According to r²SCAN, Ba$_{2}$O$_{4}$Rh (I4/mmm) has an electric field gradient V$_{zz}$ at Ba of 0.06 ×10²¹ V/m², a Ba quadrupolar asymmetry parameter η$_{Q}$ of 0.00, a Ba quadrupolar coupling constant C$_{Q}$ (absolute value) of 0.347 MHz, a highest zero-field quadrupole resonance frequency of the Ba nuclei of 0.173 MHz, an electric field gradient V$_{zz}$ at Rh of -6.78 ×10²¹ V/m² and a Rh quadrupolar asymmetry parameter η$_{Q}$ of 0.00.

At the r²SCAN level, Y3AgGa3Ge2 (P-62m) shows an electric field gradient V$_{zz}$ at Y of 2.54 ×10²¹ V/m², an Y quadrupolar asymmetry parameter η$_{Q}$ of 0.59, an electric field gradient V$_{zz}$ at Ag of -5.45 ×10²¹ V/m², an Ag quadrupolar asymmetry parameter η$_{Q}$ of 0.00, an electric field gradient V$_{zz}$ at Ga of -4.74 ×10²¹ V/m² and a Ga quadrupolar asymmetry parameter η$_{Q}$ of 0.22.

According to r²SCAN, Au$_{4}$GaSn (C2/m) has an electric field gradient V$_{zz}$ at Ga of 6.31 ×10²¹ V/m², a Ga quadrupolar asymmetry parameter η$_{Q}$ of 0.40, a Ga quadrupolar coupling constant C$_{Q}$ (absolute value) of 26.1 MHz, a highest zero-field quadrupole resonance frequency of the Ga nuclei of 13.4 MHz, an electric field gradient V$_{zz}$ at Sn of 15.9 ×10²¹ V/m² and a Sn quadrupolar asymmetry parameter η$_{Q}$ of 0.70.

At the r2SCAN+U+rVV10 level, KTi2Br7 (P21/m) shows an electric field gradient V$_{zz}$ at K of 0.24 ×10²¹ V/m², a K quadrupolar asymmetry parameter η$_{Q}$ of 0.16, a K quadrupolar coupling constant C$_{Q}$ (absolute value) of 0.352 MHz, a highest zero-field quadrupole resonance frequency of the K nuclei of 0.177 MHz, an electric field gradient V$_{zz}$ at Ti of 6.17 ×10²¹ V/m² and a Ti quadrupolar asymmetry parameter η$_{Q}$ of 0.04.

At the r²SCAN level, Ag$_{4}$CdS$_{7}$Si$_{2}$ (Cc) shows an electric field gradient V$_{zz}$ at Cd of 8.09 ×10²¹ V/m² and a Cd quadrupolar asymmetry parameter η$_{Q}$ of 0.21.

According to r²SCAN, As$_{4}$LaPd$_{6}$ (P$\bar{6}$m2) has an electric field gradient V$_{zz}$ at La of -6.38 ×10²¹ V/m², a La quadrupolar asymmetry parameter η$_{Q}$ of 0.00, a La quadrupolar coupling constant C$_{Q}$ (absolute value) of 31.8 MHz and a highest zero-field quadrupole resonance frequency of the La nuclei of 6.81 MHz.

According to r²SCAN, As$_{2}$CaNi (Cmcm) has an electric field gradient V$_{zz}$ at Ca of 0.60 ×10²¹ V/m², a Ca quadrupolar asymmetry parameter η$_{Q}$ of 0.38, a Ca quadrupolar coupling constant C$_{Q}$ (absolute value) of 0.589 MHz, a highest zero-field quadrupole resonance frequency of the Ca nuclei of 0.124 MHz, an electric field gradient V$_{zz}$ at Ni of 2.44 ×10²¹ V/m² and a Ni quadrupolar asymmetry parameter η$_{Q}$ of 0.29.

At the r2SCAN+rVV10 level, C$_{30}$H$_{25}$BBr$_{3}$N$_{6}$Tl (R3) shows an electric field gradient V$_{zz}$ at Tl of -25.6 ×10²¹ V/m², a Tl quadrupolar asymmetry parameter η$_{Q}$ of 0.00, an electric field gradient V$_{zz}$ at B of -1.49 ×10²¹ V/m², a B quadrupolar asymmetry parameter η$_{Q}$ of 0.00, a B quadrupolar coupling constant C$_{Q}$ (absolute value) of 1.46 MHz and a highest zero-field quadrupole resonance frequency of the B nuclei of 0.732 MHz.

At the r²SCAN level, Bi$_{2}$BrO$_{4}$Tm (P4/mmm) shows an electric field gradient V$_{zz}$ at Bi of -24.8 ×10²¹ V/m², a Bi quadrupolar asymmetry parameter η$_{Q}$ of 0.00, a Bi quadrupolar coupling constant C$_{Q}$ (absolute value) of 253 MHz, a highest zero-field quadrupole resonance frequency of the Bi nuclei of 42.1 MHz, an electric field gradient V$_{zz}$ at O of 6.11 ×10²¹ V/m² and an O quadrupolar asymmetry parameter η$_{Q}$ of 0.92.

At the r²SCAN level, MgN$_{4}$W$_{2}$Zn (P$\bar{3}$m1) shows an electric field gradient V$_{zz}$ at Mg of -1.21 ×10²¹ V/m², a Mg quadrupolar asymmetry parameter η$_{Q}$ of 0.00, a Mg quadrupolar coupling constant C$_{Q}$ (absolute value) of 5.84 MHz, a highest zero-field quadrupole resonance frequency of the Mg nuclei of 1.75 MHz, an electric field gradient V$_{zz}$ at Zn of -3.52 ×10²¹ V/m² and a Zn quadrupolar asymmetry parameter η$_{Q}$ of 0.00.

At the r²SCAN level, AgBiF$_{5}$K (C2/c) shows an electric field gradient V$_{zz}$ at K of -2.83 ×10²¹ V/m², a K quadrupolar asymmetry parameter η$_{Q}$ of 0.21, a K quadrupolar coupling constant C$_{Q}$ (absolute value) of 4.13 MHz, a highest zero-field quadrupole resonance frequency of the K nuclei of 2.08 MHz, an electric field gradient V$_{zz}$ at Ag of 7.23 ×10²¹ V/m² and an Ag quadrupolar asymmetry parameter η$_{Q}$ of 0.33.

At the r²SCAN level, CaGa$_{2}$S$_{4}$ (Cccm) shows an electric field gradient V$_{zz}$ at Ca of 1.16 ×10²¹ V/m², a Ca quadrupolar asymmetry parameter η$_{Q}$ of 0.81, a Ca quadrupolar coupling constant C$_{Q}$ (absolute value) of 1.14 MHz, a highest zero-field quadrupole resonance frequency of the Ca nuclei of 0.228 MHz, an electric field gradient V$_{zz}$ at Ga of -3.69 ×10²¹ V/m² and a Ga quadrupolar asymmetry parameter η$_{Q}$ of 0.48.